Simulation summary

Compound	Symmetry	Functional	Result	experiment
monoclinic CaZnP	#12	r2SCAN meta-GGA	energy above hull 75 meV/atom; cohesive energy 3.22 eV/atom; density 3.58 g/cm³	-
rhombohedral TlScSe₂	#166	r2SCAN+rVV10	energy above hull 0.0 meV/atom; cohesive energy 4.45 eV/atom; density 6.59 g/cm³; formation energy with spin-orbit coupling -1.420 eV/atom	-
monoclinic C₁₃H₁₈BrNO₂	#4	r2SCAN+rVV10	energy above hull 127 meV/atom; cohesive energy 4.66 eV/atom; density 1.54 g/cm³	-
Na2FeSe2	Ibam	r2SCAN meta-GGA	energy above hull 1 meV/atom; cohesive energy 3.35 eV/atom; density 3.75 g/cm³	-
triclinic Rb₂I₂Br₅	#1	r2SCAN+rVV10	energy above hull 36 meV/atom; cohesive energy 2.27 eV/atom; density 3.98 g/cm³; formation energy with spin-orbit coupling -0.936 eV/atom	-
triclinic C₁₀H₇Br₂NO₃S	#2	r2SCAN+rVV10	energy above hull 297 meV/atom; cohesive energy 4.90 eV/atom; density 2.15 g/cm³	-
rhombohedral KTlGa₂Br₈	#148	r2SCAN+rVV10	energy above hull 17 meV/atom; cohesive energy 2.92 eV/atom; density 4.26 g/cm³; formation energy with spin-orbit coupling -1.137 eV/atom	-
tetragonal K₂Mg₂InCl₇	#139	r2SCAN+rVV10	energy above hull 30 meV/atom; cohesive energy 3.49 eV/atom; density 2.66 g/cm³	-
NaTlNpF6	P-31c	r2SCAN meta-GGA	energy above hull 64 meV/atom; cohesive energy 4.71 eV/atom; density 5.33 g/cm³; formation energy with spin-orbit coupling -3.270 eV/atom	-
monoclinic Rb₂PuSe₃	#12	r2SCAN+rVV10	energy above hull 6 meV/atom; cohesive energy 3.83 eV/atom; density 5.47 g/cm³; formation energy with spin-orbit coupling -1.590 eV/atom	-
orthorhombic AgInGeS₃	#63	r2SCAN meta-GGA	energy above hull 97 meV/atom; cohesive energy 3.39 eV/atom; density 4.99 g/cm³	-
monoclinic C₁₀H₁₂N₂O₄Zn	#13	r2SCAN+rVV10	energy above hull 122 meV/atom; cohesive energy 4.84 eV/atom; density 1.91 g/cm³	-
monoclinic Lu₃Y₁₃O₂₄	#5	r2SCAN meta-GGA	energy above hull 2 meV/atom; cohesive energy 7.24 eV/atom; density 5.82 g/cm³	-
rhombohedral HfTa(AsO₄)₃	#161	r2SCAN meta-GGA	energy above hull 0.0 meV/atom; cohesive energy 5.49 eV/atom; density 4.60 g/cm³; formation energy with spin-orbit coupling -2.136 eV/atom	-
rhombohedral FrBiPo₂	#166	r2SCAN+rVV10	energy above hull 0.0 meV/atom; density 8.02 g/cm³; formation energy with spin-orbit coupling -0.457 eV/atom	-
monoclinic C₆H₆Cl₂N₂Pt	#14	r2SCAN+rVV10	energy above hull 226 meV/atom; cohesive energy 4.81 eV/atom; density 3.08 g/cm³; formation energy with spin-orbit coupling -0.179 eV/atom	-
monoclinic Tl₂Ag₃(PO₄)₃	#15	r2SCAN meta-GGA	energy above hull 1 meV/atom; cohesive energy 4.40 eV/atom; density 6.57 g/cm³; formation energy with spin-orbit coupling -1.538 eV/atom	-
monoclinic cobalt(II) pyrovanadate	#14	r2SCAN+U	energy above hull 0.0 meV/atom; density 4.28 g/cm³	-
Mg2CdP2	P3m1	r2SCAN meta-GGA	energy above hull 42 meV/atom; cohesive energy 2.81 eV/atom; density 3.71 g/cm³	-
monoclinic SnIrTe	#4	r2SCAN meta-GGA	energy above hull 17 meV/atom; cohesive energy 4.60 eV/atom; density 10.68 g/cm³; formation energy with spin-orbit coupling -0.366 eV/atom	-
FrCuScF6	Imma	r2SCAN meta-GGA	energy above hull 0.0 meV/atom; density 4.92 g/cm³; formation energy with spin-orbit coupling -3.200 eV/atom	-
ordered Hf₀.₅Zr₀.₅O₂	#109	r2SCAN meta-GGA	energy above hull 37 meV/atom; cohesive energy 7.64 eV/atom; density 8.25 g/cm³; formation energy with spin-orbit coupling -3.732 eV/atom	-
K2NiF4-type calcium orthosilicate	-	r2SCAN meta-GGA	energy above hull 153 meV/atom; cohesive energy 6.06 eV/atom; density 3.86 g/cm³	Ca2SiO4 (β, P21/c): density 3.28 g/cm³ (293 K)
monoclinic Li₃Mg₂US₆	#12	r2SCAN meta-GGA	energy above hull 0.0 meV/atom; cohesive energy 4.25 eV/atom; density 3.75 g/cm³; formation energy with spin-orbit coupling -1.651 eV/atom	-